First-principles data

compound; space group; system; method; remark; result
tetragonal CrMnIr2; P4/mmm; -; r2SCAN; -; "chromium 3d density of states at the Fermi energy per eV per chromium atom 0.83; manganese 3d density of states at the Fermi energy per eV per manganese atom 0.42; iridium 5d density of states at the Fermi energy per eV per iridium atom 0.64"
tetragonal Sr2Cu3Ga4Ge; P-4m2; Si(Ga) defect (site 1 of 3), 12.5% Si; HSE06; -; DOS near E_F (about ±0.4 eV) 0.325 states/eV per atom
Ba3P6O6N8; P-3; Sm on Ba's site, site 1a at 0 0 0, in equilibrium with the phases into which the crystal would decompose; r2SCAN with HSE06 band edges; -; "ΔE_f(q = 0) with the Fermi energy at the VBM 2.83 eV; ΔE_f(q = -1) with the Fermi energy at the VBM 5.61 eV; ΔE_f(q = -2) with the Fermi energy at the VBM 10.34 eV; ΔE_f(q = -3) with the Fermi energy at the VBM 13.47 eV"
hexagonal Mg4Rh2GaSi; P-6m2; -; r2SCAN; -; average volume per atom 17.1 A^3/atom
trigonal Ag2MnF6; P-3; -; r2SCAN+U; -; total magnetic moment per atom 0.33 μB/atom
rhombohedral CaAs2S4; R-3m; -; rev-vdW-DF2; -; average volume per atom 21.2 A^3/atom
tetragonal Cr9CoB6; I4/m; -; r2SCAN; -; density of electronic states at ε_F 0.54 per eV per atom
orthorhombic Co2Te; Cmcm; -; rVV10; -; "ρ 7.462 g cm⁻³; mean nearest-neighbour (NN) spacing 2.461 Å; lattice parameter along the a axis 3.651 Å; cell length b 16.26 Å; lattice parameter c 3.681 Å; mean bond length between the Co site and its 10 nearest neighbours 2.519 Å"
orthorhombic KTeF5; Pbcm; -; r2SCAN shifted to the HSE06 gap; -; "RI at 589 nm (along a) 1.50; b-axis refractive index at 589 nm 1.50; refractive index n_c at 589 nm 1.56"
monoclinic CuNiFe4O8; C2/m; (100) facet, terminated by a half layer of Fe2O2 over O; r2SCAN+U; -; calculated surface bandgap E_g 0.85 eV
triclinic C24H24B2O6; P-1; -; r2SCAN+rVV10; -; energy separation between the two highest valence bands 0.64 eV
CaMg2Ga2N4; Cm; -; r2SCAN; -; "u_rms(Ga) along a at 298 K 0.065 Å; √⟨u_b²⟩ of Ga at 298 K 0.064 Å; Ga c-axis RMS displacement at 298 K 0.061 Å; u_rms(N) along a at 298 K 0.077 Å; √⟨u_b²⟩ of N at 298 K 0.071 Å; N c-axis RMS displacement at 298 K 0.072 Å"
monoclinic SnMoTe4; Cm; -; rev-vdW-DF2; -; DOS near E_F (about ±0.2 eV) 0.571 states/eV per atom
GaAs0.927N0.073; F-43m; random alloy; r2SCAN; -; "heat of mixing 58.7 meV per atom; Ω (regular solution model) 1.742 eV per shared site; ρ 5.36 g cm⁻³; (V − V_Vegard)/V_Vegard -0.1 %"
monoclinic Ag2HgSiSe2S2; C2; (20-1) facet; r2SCAN; perhaps lowered by a distortion; E_surf 0.31 J m-2
Y8C3O2; C2/m; -; r2SCAN; -; "interband ε_2 at 0.5 eV 22; interband ε_2 at 0.75 eV 13; interband ε_2 at 1 eV 12; interband ε_2 at 1.25 eV 10; interband ε_2 at 1.5 eV 7.1; interband ε_2 at 2 eV 10"
monoclinic Nb2Te3; P21/m; -; r2SCAN; metallic, and in good metals electrons carry most of the heat; "B/G ratio 1.44; speed of longitudinal sound waves 3.32 km/s; transverse elastic wave velocity v_t 2.00 km/s; mean sound velocity v_m 2.21 km/s; T_Debye 224 K; minimum lattice thermal conductivity 0.47 W m⁻¹ K⁻¹"
YOF; R-3m; Sn migration by the vacancy mechanism, rhombohedral, on Y's site, paired with a vacancy of Y, charge -2; r2SCAN; -; "(0 0 1) in-plane migration barrier 3.24 eV; highest transition state energy for dopant hopping 2.08 eV"
orthorhombic Y3Au2Zn2Si4; Immm; -; r2SCAN; -; "interband ε_2 at 3 eV 15; interband ε_2 at 5 eV 9.1"
trigonal Hf3Ti2Se9Te; P3m1; at 1.5 GPa; r2SCAN+rVV10; -; average volume per atom 23.6 A^3/atom
FeTiTe; F-43m; -; r2SCAN; -; "average on-site IFC (Fe) 215 N/m; average on-site IFC (Ti) 170 N/m; average on-site IFC (Te) 233 N/m"
α-Li5AlO4; -; -; r2SCAN; -; energy separation between the two highest valence bands 0.00 eV
monoclinic K8Pd3H8; C2/m; -; r2SCAN; -; "m*_DOS (electrons) 0.88 m_0; N_C (300 K) 2.1e+19 per cm³; energy separation between the two lowest conduction bands 0.16 eV; m_h* 4.4 m_0; density of states effective mass of holes 9.0 m_0; effective density of states for holes at T = 300 K 6.8e+20 per cm³"
orthorhombic CoPd3O6; Cmmm; -; r2SCAN+U; -; "hull distance 0.0 meV per atom; ρ 7.20 g cm⁻³"